Computed values

CsTlLi2Sn2S4 (Cm) by MACE-MPA-0 (machine-learned potential) => volume of the unit cell 593.3 Å³, number of formula units Z 2, volume per atom 29.66 Å³
Mn2Fe2Ni (I4mm) by DFT (PBEsol) (remark: doubtful) => unit cell volume 105.8 Å³, number of formula units Z 2
Cu4Pt5 (I4/mmm) by DFT (r2SCAN) => volume of the conventional unit cell (18 atoms) 248.2 Å³, volume per atom 13.79 Å³
Pt2Al (Pnma) by EAM (force field) (remark: doubtful: it relaxed to a cell whose proportions differ from the given one's by over 8%) => unit cell volume (12 atoms) 180.3 Å³
Ru2IrNb3 (P4/mmm) by DFT (PBEsol) => unit cell volume (6 atoms) 93.52 Å³, volume per atom 15.59 Å³
ordered Mg0.7Zn0.3 (P6_3mc) by DFT (r2SCAN) => conventional cell volume 403.2 Å³, number of atoms in the cell 20, volume per atom 20.16 Å³
GaAlNP (P3m1) by DFT (LDA) => cell volume (Z = 2) 118.6 Å³, volume per atom 14.82 Å³
AgCuCdSiSe4 (I-4) by DFT (r2SCAN) => conventional cell volume (16 atoms) 382.6 Å³, volume per atom 23.91 Å³
VTiS4 (P2/m) by vdW-DF-C09 (remark: doubtful) => volume of the conventional unit cell (6 atoms) 103.0 Å³, volume per atom 17.17 Å³
GaRh2Zr (I4/mmm) by hybrid DFT (HSE06) => conventional cell volume 123.1 Å³, number of atoms in the cell 8
AuPdCa2 (Cmmm) by DFT (LDA) => unit cell volume 167.7 Å³, number of atoms in the cell 8, volume per atom 20.96 Å³
beta-MoZnO4 by hybrid DFT (HSE06) => cell volume (12 atoms) 131.9 Å³, volume per atom 10.99 Å³
ordered ZnS0.5Se0.5 (Cm) by DFT (PBEsol) => unit-cell volume 331.5 Å³, number of atoms in the cell 16
AlGa2Fe6 (C2/m) by MACE-MPA-0 (machine-learned potential) => volume of the conventional unit cell (Z = 2) 225.7 Å³
CuPt-ordered AlInP2 (R3m) by DFT (LDA) => unit cell volume (hexagonal axes) 266.9 Å³, number of formula units Z 3
AgFeO2 (C2/c) by DFT (PBEsol) => cell volume (Z = 4) 173.1 Å³